ZrTi3C2S2 (P3m1) by r²SCAN => unit-cell volume (8 atoms) 105.9 Å³
PbSnZnSe3 (I4mm) by PBEsol => unit-cell volume (Z = 2) 299.9 Å³
Zr₄Ag₄AlGa₃ (Imm2) by r²SCAN => unit-cell volume 440.3 Å³, number of formula units Z 2
Si7C (P-43m) by r²SCAN => unit-cell volume 138.2 Å³, number of atoms in the cell 8